Simulation summary

| Compound | Space group | System | Functional | Remark | Result |
|---|---|---|---|---|---|
| PbTi(PO4)2 | C2/c | electrons | HSE06+SOC | - | highest power factor over relaxation time (300 K) 12 ×10¹⁰ W/(m K² s); highest power factor over relaxation time (600 K) 16 ×10¹⁰ W/(m K² s); highest power factor over relaxation time (900 K) 16 ×10¹⁰ W/(m K² s) |
| ThCuPO | No. 129 | electron transport | r²SCAN+SOC | The undoped crystal's own electrons and holes change the coefficient by 10 μV/K or more up to 10²⁰ per cm³ at 300 K, up to 10²⁰ at 600 K and up to 10²⁰ at 900 K, and the second set's often at heavier doping and lower temperature too. Those values, of which some even have their sign reversed, hang on the overlap, and on giving electrons and holes the same relaxation time. r2SCAN can close a real gap | highest power factor over relaxation time (300 K) 2.7 ×10¹⁰ W/(m K² s); highest power factor over relaxation time (600 K) 7.0 ×10¹⁰ W/(m K² s); highest power factor over relaxation time (900 K) 13 ×10¹⁰ W/(m K² s) |
| CaMg2P2 | P-3m1 | holes | r²SCAN+SOC | - | highest power factor over relaxation time (300 K) 8.5 ×10¹⁰ W/(m K² s); highest power factor over relaxation time (600 K) 28 ×10¹⁰ W/(m K² s); highest power factor over relaxation time (900 K) 52 ×10¹⁰ W/(m K² s) |
| Ca4SnSe5 | No. 12 | hole carriers | HSE06+SOC | - | highest power factor over relaxation time (300 K) 8.0 ×10¹⁰ W/(m K² s); highest power factor over relaxation time (600 K) 16 ×10¹⁰ W/(m K² s); highest power factor over relaxation time (900 K) 18 ×10¹⁰ W/(m K² s) |
| TeSe2 | R-3m | electrons | HSE06+SOC | - | highest power factor over relaxation time (with a coefficient of at least 100 microvolt per K, 600 K) 3.4 ×10¹⁰ W/(m K² s); highest power factor over relaxation time (with a coefficient of at least 100 microvolt per K, 900 K) 12 ×10¹⁰ W/(m K² s) |
| BaSrHfSnO6 | No. 216 | hole carriers | r²SCAN+SOC | - | highest power factor over relaxation time (300 K) 33 ×10¹⁰ W/(m K² s); highest power factor over relaxation time (600 K) 59 ×10¹⁰ W/(m K² s); highest power factor over relaxation time (900 K) 71 ×10¹⁰ W/(m K² s) |
| Sr3BiAs | No. 59 | electron transport | HSE06+SOC | - | highest power factor over relaxation time (300 K) 13 ×10¹⁰ W/(m K² s); highest power factor over relaxation time (600 K) 34 ×10¹⁰ W/(m K² s); highest power factor over relaxation time (900 K) 51 ×10¹⁰ W/(m K² s) |
| Ba2SrB6O12 | No. 167 | electron transport | HSE06+SOC | - | highest power factor over relaxation time (300 K) 3.2 ×10¹⁰ W/(m K² s); highest power factor over relaxation time (600 K) 9.1 ×10¹⁰ W/(m K² s); highest power factor over relaxation time (900 K) 15 ×10¹⁰ W/(m K² s) |
| Sr3MgSb2O9 | No. 164 | hole carriers | HSE06+SOC | - | highest power factor over relaxation time (300 K) 30 ×10¹⁰ W/(m K² s); highest power factor over relaxation time (600 K) 55 ×10¹⁰ W/(m K² s); highest power factor over relaxation time (900 K) 68 ×10¹⁰ W/(m K² s) |
| BaMgPF | No. 129 | electron transport | r²SCAN+SOC | - | highest power factor over relaxation time (with a coefficient of at least 100 microvolt per K, 900 K) 16 ×10¹⁰ W/(m K² s) |
| ZnIn2GeN4 | No. 121 | electron transport | r²SCAN+SOC | The undoped crystal's own electrons and holes change the coefficient by 10 μV/K or more up to 10¹⁸ per cm³ at 900 K, and the second set's often at heavier doping and lower temperature too. Those values hang on the gap, and on giving electrons and holes the same relaxation time. r2SCAN usually makes a gap too narrow. HSE06 gives these bands a gap of 1.54 eV | highest power factor over relaxation time (300 K) 1.2 ×10¹⁰ W/(m K² s); highest power factor over relaxation time (600 K) 3.3 ×10¹⁰ W/(m K² s); highest power factor over relaxation time (900 K) 6.0 ×10¹⁰ W/(m K² s) |
| Li4Sr3Sb4 | Immm | electrons | HSE06+SOC | - | highest power factor over relaxation time (300 K) 3.6 ×10¹⁰ W/(m K² s); highest power factor over relaxation time (600 K) 9.9 ×10¹⁰ W/(m K² s); highest power factor over relaxation time (900 K) 15 ×10¹⁰ W/(m K² s) |
| 2H-MoSeS | No. 186 | electron transport | r²SCAN+SOC | The undoped crystal's own electrons and holes change the coefficient by 10 μV/K or more up to 10¹⁸ per cm³ at 900 K, and the second set's often at heavier doping and lower temperature too. Those values hang on the gap, and on giving electrons and holes the same relaxation time. r2SCAN usually makes a gap too narrow. HSE06 gives these bands a gap of 1.35 eV | highest power factor over relaxation time (300 K) 30 ×10¹⁰ W/(m K² s); highest power factor over relaxation time (600 K) 72 ×10¹⁰ W/(m K² s); highest power factor over relaxation time (900 K) 100 ×10¹⁰ W/(m K² s) |
| IrTaO4 | No. 109 | hole carriers | HSE06+SOC | - | highest power factor over relaxation time (300 K) 9.9 ×10¹⁰ W/(m K² s); highest power factor over relaxation time (600 K) 21 ×10¹⁰ W/(m K² s); highest power factor over relaxation time (900 K) 27 ×10¹⁰ W/(m K² s) |
| SnTeSe4 | C2/m | holes | HSE06+SOC | - | highest power factor over relaxation time (300 K) 13 ×10¹⁰ W/(m K² s); highest power factor over relaxation time (600 K) 35 ×10¹⁰ W/(m K² s); highest power factor over relaxation time (900 K) 57 ×10¹⁰ W/(m K² s) |
| CaV2O6 | No. 12 | electron transport | HSE06+SOC | - | highest power factor over relaxation time (300 K) 37 ×10¹⁰ W/(m K² s); highest power factor over relaxation time (600 K) 47 ×10¹⁰ W/(m K² s); highest power factor over relaxation time (900 K) 43 ×10¹⁰ W/(m K² s) |